Computed values

1. SrCdS2O8 [R-3]: r²SCAN-L unit cell volume (hexagonal axes) 453.3 Å³, number of formula units Z 3
2. PrSmPt [Pnma]: r²SCAN volume of the conventional unit cell 325.7 Å³, number of atoms in the cell 12
3. InAlN2 [P-4m2]: PET-MAD-S 1.6 (machine-learned potential) unit cell volume 51.09 Å³, number of atoms in the cell 4
4. Ge3Sn [R3m]: GGA-PBE volume of the unit cell (hexagonal axes) 323.4 Å³, number of formula units Z 3